Computed values

ordered Cd0.0625Zn0.9375 [P-6m2]
functional: r2SCAN+rVV10
volume: 14.6 Å³/atom

SiWCN [P3m1]
functional: PET-OMat-S (machine-learned potential)
lowest optical phonon at the zone centre (negative if imaginary): 148.5 cm⁻¹

AlPt2Sr2 [C2/c]
functional: r²SCAN
field gradient Vzz (Sr): 7.80 ×10²¹ V/m²
field gradient's asymmetry (Sr): 0.93
quadrupole coupling size (Sr): 57.5 MHz
highest NQR line (Sr): 8.89 MHz
field gradient Vzz (Al): -1.89 ×10²¹ V/m²
field gradient's asymmetry (Al): 0.46

HfCu2SSe2 [C2/m]
functional: HSE
remark: doubtful: the k-points may have missed a band edge, or a crossing of bands
theoretical band gap: 1.59 eV

GaAu2Mg [P63/mmc]
functional: r²SCAN
formation energy: -0.44 eV/atom

ScTe5 [Cmcm]
functional: r²SCAN
energy above competing phases: 53 meV/atom

CsTi3GaSb4 [P6/mmm], (0001) surface, another cut
functional: r2SCAN+rVV10
surface energy: 0.40 J/m2

As2S3 [P-1], (001) surface
functional: r2SCAN+rVV10
surface semilocal electron affinity: 4.50 eV
surface semilocal ionisation energy: 5.78 eV

Nb5Si3 [I4/mcm]
functional: r²SCAN
electrons per atom (filled shells, Nb 4d): 4.3
band centre from the Fermi level (filled shells, Nb 4d): -2.42 eV
electrons per atom (filled shells, Si 3p): 2.8
band centre from the Fermi level (filled shells, Si 3p): -3.61 eV

SnPuHgCl6 [P312]
functional: r2SCAN+rVV10
energy above hull: 185 meV/atom
cohesive energy: 3.26 eV/atom
density: 4.70 g/cm³

TaMnIrZn [I-4m2]
functional: r²SCAN
electrons per atom (filled shells, Zn 3d): 9.9
band centre from the Fermi level (filled shells, Zn 3d): -7.53 eV

HgCuLiSiS4 [I-4]
functional: DFT-LDA
volume: 18.9 Å³/atom

Mn2N [P63/mmc], +3.6% biaxial strain in the (0001) plane
functional: HSE12s
lowest optical phonon at the zone centre (negative if imaginary): 118.5 cm⁻¹

monolayer HfS2 on Mo(100)
functional: r2SCAN+rVV10 with HSE06 band edges
remark: the sheet didn't stay whole; this method failed a lab check: a barrier's change between two contacts, against spectra
electron barrier: 0.429 eV
hole barrier: 1.624 eV

SnNa8Si6O18 [R-3m]
functional: r²SCAN
gap slope with pressure: 79.5 meV/GPa
theoretical gap slope with log volume: -9.01 eV
theoretical least direct gap slope with log volume: -9.25 eV
hydrostatic bulk modulus: 113 GPa

SnNi2Te3 [P-3m1]
functional: r2SCAN+rVV10
unscreened plasma energy of free electrons: 3.97 eV
least unscreened plasma energy over polarisations: 3.33 eV
lowest plasmon: 17.55 eV
plasmonic quality −ε1/ε2 at 633 nm: 0.46
sunlight absorbed by an opaque piece: 35 %
daylight through a 10 nm film: 25 %